Calculated properties

[r²SCAN] Ac2NiMnO6 (No. 148): unit cell volume (hexagonal axes, 30 atoms) = 361.5 Å³
[GGA-PBEsol] Ti3Ni3CdSi2 (No. 38): volume of the unit cell (Z = 2) = 244.6 Å³, volume per atom = 13.59 Å³
[HSE] Cr2SnC (No. 160): unit-cell volume (hexagonal axes, Z = 3) = 172.4 Å³
[GAM] K2Na2MgZn3P4 (No. 42): cell volume V = 1074 Å³, number of formula units Z = 4, volume per atom = 22.37 Å³
[GGA-PBE] Ti3V3GeSi2 (P-62m): unit-cell volume = 133.3 Å³, number of formula units Z = 1, volume per atom = 14.82 Å³
[r²SCAN] Rh3Pd2 (No. 166): volume of the unit cell (hexagonal axes) = 212.7 Å³, number of formula units Z = 3
[r²SCAN] K2ZnSnSe4 (No. 121): unit-cell volume (Z = 2) = 440.8 Å³, volume per atom = 27.55 Å³
[GFN1-xTB (tight binding)] Ti3MoC3N (No. 8): unit-cell volume = 158.3 Å³, number of formula units Z = 2
[SevenNet-l3i5 (machine-learned potential)] Zn2CdO3 (No. 36): unit cell volume (Z = 4) = 330.9 Å³, volume per atom = 13.79 Å³
[GGA-PBEsol] zinc-blende MgSe (F-43m): unit cell volume (8 atoms) = 209.3 Å³
[GGA-PBEsol] AuCu5In2 (No. 139): volume of the conventional unit cell = 230.6 Å³, number of atoms in the cell = 16
[GGA-PBEsol] TiPtSi2 (No. 47): volume of the conventional unit cell = 55.69 Å³, number of formula units Z = 1, volume per atom = 13.92 Å³
[r²SCAN] Co2CuGe2 (Pmma): volume of the unit cell = 125.9 Å³, number of atoms in the cell = 10
[r2SCAN+rVV10] CaPo (No. 194): unit cell volume = 276.2 Å³, number of atoms in the cell = 8, volume per atom = 34.53 Å³
[HSE] Zr4GaSiC2 (No. 187): unit-cell volume (8 atoms) = 131.6 Å³
[MACE-MPA-0 (machine-learned potential)] BaSrBiTaO6 (Cm): unit-cell volume = 316.3 Å³, number of formula units Z = 2